First-principles data

Formula; Method; Interface spacing [Å]
Zn(0001) on MgWO4(−111) (wolframite structure); r2SCAN+rVV10; 2.36
interface between Cu(001) and TiO2(001) (anatase structure); r2SCAN+rVV10; 1.78
interface between Ir(001) and Pb-terminated PbTiO3(100) (tetragonal perovskite structure); r2SCAN+rVV10; 2.39
interface between Ga(010) and ZrSiO4(101) (zircon structure); r2SCAN+rVV10; 2.46
interface between Ga(010) and ZrO2(111) (baddeleyite structure); r2SCAN+rVV10; 1.55
Pd(111) on Ga2O3(010) (β-gallia structure); r2SCAN+rVV10; 1.90
interface between Sb(0001) and BN(0001) (layered boron nitride structure); r2SCAN+rVV10; 3.72
interface between In(101) and AlF3(10−10) (rhombohedral trifluoride structure); r2SCAN+rVV10; 2.85
interface between Ta(110) and LiYF4(112) (scheelite structure); r2SCAN+rVV10; 2.02